Computed values

crystal, space group, case, functional, remark, result
NiCoTaSi3(11-20) surface, R3m, thickness t = 7.7 Å, HSE06, doubtful: it includes the strain energy of another functional's geometry, γ_surf 2.17 J m-2
Ni2ZnAl2, P4/mbm, -, r2SCAN, -, width of the photon-energy range with hyperbolic dispersion 0.00 eV; interband ε_2 averaged over 800–2500 nm 24